wurtzite AlN in P63mc by a calculation of effective masses (r2SCAN on HSE06's structure, without spin-orbit coupling) -> lightest principal electron mass 0.31 m_e, largest principal value of the conduction-band effective mass tensor 0.32 m_e, conduction-band density of states effective mass 0.31 m_e, splitting between the lowest and next conduction bands at the conduction band minimum 2.62 eV, smallest splitting between the lowest and next conduction bands near the conduction band minimum 2.54 eV, energy separation between the CBM and the opposite-spin conduction band edge 0.00 eV